LiPtF6 (R-3) was studied in r²SCAN, where its magnetic moment per atom equals 0.1 μB/atom. BaCuAl2 (R3m) was studied in r²SCAN, where its magnetic moment per atom equals 0.1 μB/atom. Within PBEsol, TlRuCrO6 (P312) is found to have a magnetic moment per atom of 0.1 μB/atom. Within r²SCAN, K2Ag3Au7 (Imm2) is found to have a magnetic moment per atom of 0.0 μB/atom. Within r²SCAN+rVV10, HgGaTeI3 (P1) is found to have a magnetic moment per atom of 0.0 μB/atom. Cu2AlBS4 (I-4) was studied in HSEsol, where its magnetic moment per atom equals 0.0 μB/atom. Rb3Rh2O4 (Cmcm) was studied in r²SCAN, where its magnetic moment per atom equals 0.0 μB/atom. Within r²SCAN, PaGeSe (I4/mmm) is found to have a magnetic moment per atom of 0.0 μB/atom. Sr4BiMoH4 (Cmmm) was studied in r²SCAN, where its magnetic moment per atom equals 0.5 μB/atom. Within r²SCAN, U4Co3Ni (R3) (remark: the magnetic order is undecided) is found to have a magnetic moment per atom of 0.0 μB/atom. GdPt2O4 (I4_1/a) was studied in r²SCAN (remark: the magnetic order is undecided), where its magnetic moment per atom equals 0.0 μB/atom. CaEuO(BO3) (Pnma) was studied in r²SCAN, where its magnetic moment per atom equals 0.9 μB/atom. CoSi (C2/m) was studied in r²SCAN, where its magnetic moment per atom equals 0.0 μB/atom. LaCeCuS4 (P2_1/m) was studied in r²SCAN, where its magnetic moment per atom equals 0.1 μB/atom. Nb2CH (R-3m) was studied in r²SCAN, where its magnetic moment per atom equals 0.0 μB/atom. Within r²SCAN+U, CaCuHg2F8 (P-1) is found to have a magnetic moment per atom of 0.1 μB/atom. Within r²SCAN, TaC (I4/mmm) is found to have a magnetic moment per atom of 0.0 μB/atom. Within r²SCAN+rVV10, GaS (R-3m) is found to have a magnetic moment per atom of 0.0 μB/atom. Within BEEF-vdW, Mg2Al2FeS6 (C2/m) (remark: doubtful: the cell isn't fully relaxed) is found to have a magnetic moment per atom of 0.4 μB/atom. Tl4As2S5 (Cm) was studied in r²SCAN+rVV10, where its magnetic moment per atom equals 0.0 μB/atom. Within r²SCAN, Pd9PtCu2 (P4/mmm) is found to have a magnetic moment per atom of 0.2 μB/atom. Measurements on MnPt3 (Cu3Au type, Pm-3m) find a saturation moment per atom of 1.03 μB (77 K). Within r²SCAN, MnPt3 (I4/mmm) is found to have a magnetic moment per atom of 0.0 μB/atom. BaB8C2N6 (Pnnm) was studied in r²SCAN, where its magnetic moment per atom equals 0.0 μB/atom. Within r²SCAN, NaCaLuF6 (P3) is found to have a magnetic moment per atom of 0.0 μB/atom. Within r²SCAN, WMnRh2 (I4/mmm) is found to have a magnetic moment per atom of 0.0 μB/atom.